Computed values

CaPb₃Te₄ (#166) was studied in r2SCAN+rVV10, where its total spin moment per formula unit equals 0.00 μB. Within r²SCAN, AgScS₂ (#227) is found to have a magnetic moment per formula unit of 0.00 μB. Within r²SCAN, Mg₂ZnO₃ (#164) is found to have a magnetic moment of 0.00 μB/formula unit. Within r2SCAN+U, Na₃Dy₄Cu₂₄BeO₃₂ (#146) (remark: 4f moments left out) is found to have a total magnetic moment of 0.00 μB per formula unit. Within r2SCANh, Pb16MnTi15O48 (Fm-3m) (remark: the magnetic order is undecided) is found to have a magnetic moment of 3.00 μB per formula unit. Within r²SCAN, Sr₂Ga₃Si₄ (#11) is found to have a net moment of 0.00 μB/formula unit. Cu₂BiO₄ (#88) was studied in vdW-DF-cx, where its total magnetic moment equals 0.08 μB per formula unit. Within r2SCAN+rVV10, Mg3SbAs (C2/m) is found to have a magnetic moment of 0.00 μB/formula unit.